PaIrGe (Pnma) by r²SCAN => unit cell volume (Z = 4) 229.3 Å³
orthorhombic Ca2Ga4Sr (#71) by r2SCAN+D4 => unit cell volume (Z = 2) 361.7 Å³, volume per atom 25.83 Å³
CuAu-ordered InGaSb2 (P-4m2) by PBEsol => unit cell volume 125.8 Å³, number of atoms in the cell 4
hexagonal OsY (#194) by optB88-vdW => unit cell volume (Z = 2) 94.08 Å³
tetragonal AsTeU (#129) by MACE-MPA-0 (machine-learned potential) => unit cell volume 150.1 Å³, number of formula units Z 2
monoclinic GeO8P2Sr (#12) by r²SCAN => unit cell volume (24 atoms) 292.9 Å³, volume per atom 12.20 Å³
monoclinic N4Nb2TiZr (#12) by PET-MAD-S 1.6 (machine-learned potential) => unit cell volume (16 atoms) 173.8 Å³
yuanjiangite (AuSn) by PBEsol => unit cell volume (4 atoms) 90.22 Å³
Ca2Hf2S3O3 (Fmm2) by r²SCAN => unit cell volume 707.3 Å³, number of formula units Z 4
orthorhombic CoFe2Pt (#47) by SevenNet-0 (machine-learned potential) => unit cell volume (4 atoms) 49.19 Å³
ScMoC2 (P63/mmc) by PET-OMat-S (machine-learned potential) => unit cell volume 88.88 Å³, number of formula units Z 2, volume per atom 11.11 Å³
hexagonal P3Sc5 (#193) by r²SCAN => unit cell volume (16 atoms) 287.5 Å³, volume per atom 17.97 Å³
trigonal AgB (#164) by PBEsol => unit cell volume 49.39 Å³, number of atoms in the cell 4
Co2CuAl (Fm-3m) by r²SCAN => unit cell volume 181.5 Å³, number of formula units Z 4
triclinic Ge7Si4Sn (#1) by GFN1-xTB (tight binding) => unit cell volume 287.4 Å³, number of atoms in the cell 12, volume per atom 23.95 Å³
tetragonal terbium oxide hydroxide by r²SCAN => unit cell volume 170.2 Å³, number of atoms in the cell 16